Computed values

According to rev-vdW-DF2, Sn₃S₂Se₂Te₂ in P3m1 (same cell size and shape as Pt₃S₂Se₂Te₂) has a density of states within about 0.2 eV of the Fermi level of 0.367 states/eV per atom.